First-principles data

## CsVHP3O10 (space group No. 15)
r2SCAN+U results
compression modulus: 56 GPa

## CaSnSe2 (calcium tin selenide) (space group No. 129)
r2SCAN+rVV10 results
compression modulus: 51 GPa